DFT results

At the r2SCAN+U level, La2MgMoO6 (P2_1/c) shows a nearest neighbours (Mo–O) of 2.01 Å, a nearest neighbours (Mg–O) of 2.05 Å and a nearest neighbours (La–O) of 2.40 Å.
At the r2SCAN+rVV10 level, Cs3Cu3Ta2S8 (C2) shows a volume of 27 Å³/atom.
At the r2SCAN+U level, Rb2Na4Co2O5 (P4_2/mnm) shows a bulk over shear modulus of 4.27, a longitudinal sound speed of 4.13 km/s, a transverse sound speed of 1.75 km/s, a mean sound speed of 1.97 km/s, a Debye temperature of 232 K and a minimum lattice thermal conductivity of 0.66 W/(m K).
At the r2SCAN meta-GGA level, a (101)-oriented Fe6CoSi surface (P4/mmm) (2 Fe termination above CoSi) shows a work function of 3.9 eV.
At the r2SCAN with HSE06 band edges level, Br on S's site in skutterudite Co2Ge3S3 (R-3) (site 18f at 0.05 0.45 0.1, in the growth that favours it most) (remark: further charges may be stable) shows a formation energy with Fermi level in mid gap of 1.80 eV.
According to r2SCAN meta-GGA, CaScNi10 (Pmmm) has a states at the Fermi level of 0.76 per eV per atom.
According to r2SCAN+rVV10 with HSE06 band edges, a Sb antisite on the Sc site in CuScSb2S5 (Cmc2_1) (in the growth environment that most promotes this defect) (remark: further charges may be stable) has a formation energy with Fermi level in mid gap of 0.54 eV.
At the DFT (PBEsol) level, a (101)-oriented Sc8InS4 surface (I4/m) (slab thickness = 10.3 Å) shows a work function of 3.3 eV.
At the r2SCAN + spin-orbit coupling level, hole transport in Mg2TeSe (Cm) shows a Seebeck coefficient at 900 K (doping 1e+18 per cm³) of 702 μV/K, a Seebeck coefficient at 900 K (doping 1e+19 per cm³) of 504 μV/K, a Seebeck coefficient at 900 K (doping 1e+20 per cm³) of 306 μV/K and a Seebeck coefficient at 900 K (doping 1e+21 per cm³) of 115 μV/K.
At the r2SCAN+rVV10 level, CuI (P3m1) shows a formation energy of -0.2 eV/atom. Measurements on CuI (F-43m) find a formation enthalpy of -67.8 kJ/mol (298.15 K).
According to r2SCAN+D3(BJ), SrBi2O4 (C2/m) (uniaxially strained by -1% along [001]) has a lowest optical phonon at the zone centre (negative if imaginary) of 35.54 cm⁻¹.
At the r2SCAN+rVV10 level, CsLiSnBr6 (P312) shows a volume of 37 Å³/atom.